DFT results

PET-OMat-S (machine-learned potential) predicts that Mg6STe4Se (No. 5) has a unit cell volume (Z = 2) of 582.3 Å³. PBEsol predicts that Hf2Zr10AlGaSb4 (No. 44) has a unit cell volume of 767.7 Å³ and a number of formula units Z of 2. MACE-MPA-0+D3(BJ) (machine-learned potential) gives Li6AsPO8 (No. 6) a unit cell volume (Z = 1) of 162.4 Å³ and a volume per atom of 10.15 Å³. MS-B86bl gives HfVB2 (No. 38) a unit cell volume of 88.01 Å³ and a number of atoms in the cell of 8. r2SCAN gives yttrium orthovanadate (No. 141) a unit cell volume of 319.7 Å³ and a number of formula units Z of 4. HSEsol gives Zr2Cd (No. 139) a unit cell volume of 130.6 Å³ and a number of formula units Z of 2. r2SCAN predicts that Li3TiCl6 (C2/m) has a unit cell volume (Z = 2) of 405.8 Å³. PET-OMat-S (machine-learned potential) gives CaSn2 (No. 164) a unit cell volume of 92.62 Å³, a number of atoms in the cell of 3 and a volume per atom of 30.87 Å³.